{"formula": "B1 LiF(100)/cubic KBr(100)", "xc": "r2SCAN+rVV10", "work of separation [J/m²]": 0.219, "shortest distance across [Å]": 2.76, "interface dipole [eV]": 0.0354}
{"formula": "N7ScSi4Sr", "sg": "P63mc, hexagonal", "xc": "DFT (r2SCAN)", "remark": "signs depend on the cell's orientation", "piezoelectric stress coefficient (e15) [C/m²]": -0.01, "piezoelectric stress coefficient (e31) [C/m²]": -0.13, "piezoelectric stress coefficient (e33) [C/m²]": 0.17}